Simulation summary

At the r2SCAN meta-GGA level, PtPd₂ intermetallic in P3̄m1 (+3% biaxial strain in the (0001) plane) shows an εzz (z normal to the (0001) plane) of -3.019 %.

At the r²SCAN+rVV10 level, potassium thallium uranium telluride (K₃TlU₂Te₆) in C2/m shows a hole effective mass mh* at 3° from [001] of 1.2 mₑ, an effective mass of holes in the b direction of 2.1 mₑ and a hole eff. mass (3° from bc-plane normal) of 19 mₑ.

According to r2SCAN meta-GGA, a neutral vacant Sb site (Va_Sb) in half-Heusler RhSbTi (Sb-rich) has a formation energy of 5.3 eV.

At the HSE06 hybrid DFT level, BaAgGa₃ intermetallic in I4mm (+2.4% biaxial strain in the (001) plane, other dimensions held) shows a density of states within about 0.2 eV of the Fermi energy of 0.379 states/eV per atom, an energy difference ΔE with respect to the unstrained lattice of 7.878 meV per atom and an avg. in-plane stress (+ = tension) of 2.097 GPa.

At the vdW-DF3-opt2 level, gallium germanide (Ga₅Ge) in Cmmm shows a density of states within about 0.2 eV of the Fermi energy of 0.362 states/eV per atom.

According to HSE06 hybrid DFT, a vacant O site (Va_O) in a-Nb₂₈.₅₇O₇₁.₄₃ (remark: this method missed its lab check; a learned potential made the glass) has a standard deviation over sites of the vertical charge transition level above the VBM, charge +1 to +2 of 0.37 eV.

At the r²SCAN+U level, zinc vanadium oxide (Zn₂VO₄) in C2/m (at 300 K) shows a grain-interior phonon thermal conductivity parallel to a at 100 nm grain size of 2.2 W/mK, an intragranular κ_lat along the b axis (grain size 100 nm) of 5.9 W/mK and a single-grain lattice thermal conductivity κl (c axis, 100 nm grain) of 3.0 W/mK.

According to r²SCAN+rVV10, tetragonal Sn (110)/cubic TiC (100), coincidence cell 2 has a work of separation of 1.33 J/m², a smallest cross-interface atomic separation of 2.23 Å and a contact potential difference Φ(Sn) − Φ(TiC) of -0.0627 eV.

According to DFT (PBEsol), the (2 1 1) surface of CoGa₄Al intermetallic in I4/mcm (no spin) has a specific surface energy of 1.1 J/m².

At the r²SCAN+U+rVV10 level, CrF5 in C2/c shows a theoretical smallest direct gap of 0.78 eV.

According to r²SCAN+rVV10, a cubic AlSb (110)/cubic InP (110) heterostructure (remark: this method missed its lab check) has a conduction band step from InP to AlSb of 0.95 eV.

According to r2SCAN meta-GGA, Gd₄O₄Se₄V in C2/m has an O 2p orbital occupancy per atom of 4.8, a VBM-referenced center of mass of the occupied O 2p partial DOS of -3.92 eV, a Se 4p orbital occupancy per atom of 4.7 and a VBM-referenced center of mass of the occupied Se 4p partial DOS of -1.73 eV.

At the r2SCAN meta-GGA level, Ba₂O₉P₂Te in P1̄ shows an average linear thermal expansion coefficient at 100 K of 7.9 ×10⁻⁶ K⁻¹, an average linear thermal expansion coefficient at 200 K of 10.9 ×10⁻⁶ K⁻¹, an average linear thermal expansion coefficient at 300 K of 12.0 ×10⁻⁶ K⁻¹, an average linear thermal expansion coefficient at 400 K of 12.6 ×10⁻⁶ K⁻¹, an average linear thermal expansion coefficient at 500 K of 13.0 ×10⁻⁶ K⁻¹ and an average linear thermal expansion coefficient at 700 K of 13.3 ×10⁻⁶ K⁻¹.

At the r2SCAN meta-GGA level, CuInZrS3 in Cmcm shows an elastic shear modulus of 23.8 GPa, an elastic modulus (E) of 60.1 GPa, a Poisson ratio of 0.26, a mass density of 4.79 g/cm3, a B of 39.4 GPa and an A^U of 3.3.

At the r²SCAN+rVV10 level, cubic AlAs (110)/hexagonal GaN (112̄0) shows a work of separation of 1.43 J/m², a smallest cross-interface atomic separation of 1.84 Å and an interfacial dipole energy of 0.11 eV.

According to r2SCAN meta-GGA, ZrAgZn10 in Pmmm has a reflectance at 450 nm of 62 %, a reflectance at 550 nm of 57 %, a reflectance at 633 nm of 52 % and a reflectance at 650 nm of 51 %.